DFT results

Ag$_{3}$NbTe$_{2}$S$_{2}$ (Cmm2, No. 35)
functional: r²SCAN+rVV10
minimum Nb–S interatomic distance: 2.32 Å
minimum Ag–S interatomic distance: 2.51 Å
minimum Ag–Te interatomic distance: 2.71 Å